Computed values

formula	symmetry	method	result
Cu6TlS4	I4/mmm, No. 139	r2SCAN meta-GGA	unit cell volume (Z = 2) 366.7 Å³
AlPdLi2	F-43m, No. 216	r2SCAN meta-GGA	unit cell volume (Z = 4) 224.5 Å³